We ran r2SCAN shifted to the HSE06 gap on SrMgSi in Pnma and found that its n(0) is 3.97, its high-frequency dielectric constant is 15.8, its index of refraction at 589 nm is 4.40, its long-wavelength birefringence is 0.294, its Δn(589 nm) is 0.386 and its direct optical absorption onset E_onset at 1 μm⁻¹ is 0.59 eV.